crystal	space group	system	theory	remark	result
Ba2CuPd2	C2/c	-	r²SCAN	-	imaginary dielectric function ε2 (interband only) at 0.5 eV 38; imaginary dielectric function ε2 (interband only) at 0.75 eV 30; imaginary dielectric function ε2 (interband only) at 1 eV 26; imaginary dielectric function ε2 (interband only) at 1.25 eV 19; imaginary dielectric function ε2 (interband only) at 1.5 eV 15; imaginary dielectric function ε2 (interband only) at 2 eV 13
cubic YZn(110) on top of tetragonal SrCu2O2(100)	-	-	r2SCAN+rVV10	this method failed a lab check: work of separation	W_sep 1.87 J/m2
AlCd2LiS4	Pmn21	-	r2SCAN+rVV10	-	E_f -1.14 eV/atom
MgRh2Ga2	P4/mbm	-	r²SCAN	-	single-crystal elastic constant C11 225 GPa; single-crystal elastic constant C12 144 GPa; single-crystal elastic constant C13 97.4 GPa; single-crystal elastic constant C33 270 GPa; single-crystal elastic constant C44 65.8 GPa; single-crystal elastic constant C66 41.9 GPa
B8Mn3W	Fmmm	-	HISS	-	volume per atom 8.8 Å^3/atom
GdGeNi	P63/mmc	-	SCAN+rVV10	-	magnetic moment 2.43 μB per atom
ordered LaTe0.2S0.8	Immm	-	r2SCAN+rVV10	-	tellurium electric field gradient (Vzz) -6.31 ×10²¹ V/m²; Te quadrupolar asymmetry parameter ηQ 0.34
Ni4O9P2	P-1	-	r2SCAN+U	-	avg. Bader vol. (Ni) 9.9 Å3; avg. Bader vol. (P) 2.8 Å3; avg. Bader vol. (O) 13.2 Å3
La2Rh4Sn3Zn	P-4m2	-	r²SCAN	-	unscreened Drude plasma frequency ħω_p 3.57 eV; minimum principal-axis bare plasma energy ħω_p,min 2.61 eV; lowest plasmon energy 13.18 eV; Q_LSP (−ε′/ε″) at 633 nm 0.02; solar absorptance αs (opaque) 43 %; luminous transmittance T_lum for a 10 nm thin film 27 %
Ag2O3Pt	C2/m	-	HSE	-	calculated direct gap Eg^dir 1.34 eV
HgLiO4P	P-421m	T = 600 K	r2SCAN+rVV10	-	median velocity of phonons carrying heat along the best-conducting direction 2.0 km s⁻¹; median phonon scattering time for heat-carrying modes in the direction of best heat conduction 3.1 ps
FeNi3	Cmmm	-	r²SCAN	-	bulk modulus K 208 GPa
NiSr4Zn3	Pmm2	-	r²SCAN	-	single-crystal elastic constant C44 18.4 GPa; single-crystal elastic constant C55 15.7 GPa; single-crystal elastic constant C66 14.4 GPa
GdNa2O4Tl	Fmmm	-	r²SCAN	-	magnetic moment 0.00 μB per atom
wolframite-type manganese molybdate	-	-	r2SCAN0	not the ground state	calculated bandgap energy 2.57 eV
Mo2VSe2Te4	P3m1	+2% biaxial strain in the (0001) plane, other dimensions held	rev-vdW-DF2	-	highest spin magnetic moment among all atomic sites 1.056 μ_B; strain energy per atom 8.632 meV per atom; mean in-plane normal stress in the tension-positive convention 2.725 GPa